Calculated properties

* hexagonal CaCu<sub>2</sub>Al [P6<sub>3</sub>/mmc, #194]: DFT (r2SCAN) compression modulus 61 GPa
* tetragonal AgGaSe<sub>2</sub> [P4<sub>2</sub>/m, #84]: SevenNet-0 (machine-learned potential) compression modulus 6 GPa; vs measured: AgGaSe2 (chalcopyrite, I-42d): bulk modulus = 54.8 GPa
* tetragonal Ir<sub>2</sub>Ni<sub>4</sub>In<sub>2</sub>C [P4/mmm, #123]: MACE-MPA-0 (machine-learned potential) compression modulus 174 GPa
* triclinic CaBi<sub>2</sub>B<sub>4</sub>O<sub>10</sub> [P-1, #2]: DFT (r2SCAN) compression modulus 65 GPa